| Compound | Symmetry | Functional | Result |
|---|---|---|---|
| Mo3Al2Ge4 | No. 5 | r2SCAN | reflectivity at 450 nm 51 %; reflectivity at 550 nm 49 %; reflectivity at 633 nm 49 %; reflectivity at 650 nm 49 % |
| BiNi2TiO6 | R3 | r2SCAN+U+rVV10 | maximum local magnetic moment 1.68 Bohr magnetons; J_s 0.00 T; energy of the lowest non-ferromagnetic order relative to the ferromagnetic state -33 meV per magnetic atom |
| Y2AuGa8 | No. 123 | r2SCAN | formation energy from the elements -0.41 eV atom⁻¹ |
| SrY3Ir8 | No. 160 | r2SCAN | average Bader charge of Sr 1.28 e; average Bader charge of Y 1.76 e; average Bader charge of Ir -0.82 e |